Calculated properties

Compound & Symmetry & Method & Wavelength (dip in reflectance) [nm] & Reflectance (dip in reflectance) [%] \\
\hline
BiRhBa$_{2}$N & #123 & r2SCAN+rVV10 & 470 & 36 \\
CrMn$_{2}$Ge & #216 & r²SCAN & 460 & 38 \\
Rh$_{4}$MgSr$_{2}$Ge$_{3}$ & #115 & r²SCAN & 520 & 50 \\
Al$_{2}$V$_{4}$CN & #164 & r²SCAN & 650 & 39 \\
BaLaCu2Sb2 & P-3m1 & r2SCAN+rVV10 & 420 & 35 \\
ReYbBa$_{2}$O$_{6}$ & #225 & r²SCAN & 680 & 5 \\
WTa$_{11}$ & #65 & r²SCAN & 560 & 38 \\
Cu$_{2}$LaGeN & #63 & r²SCAN & 550 & 30 \\
AlCr$_{2}$C & #166 & r²SCAN & 440 & 43 \\
RhFeMnSi & #216 & r²SCAN & 630 & 48 \\
GaInCu & #129 & r²SCAN & 700 & 59 \\
NaSi$_{6}$ & #63 & r²SCAN & 650 & 28 \\
Ga$_{6}$Ni$_{3}$Y$_{2}$ & #189 & r²SCAN & 510 & 39 \\
Ba2Zn & I4/mmm & r2SCAN+rVV10 & 460 & 41 \\
GaZnCu$_{4}$TiSc & #123 & r²SCAN & 440 & 38 \\
PbCa & #123 & r²SCAN & 470 & 33 \\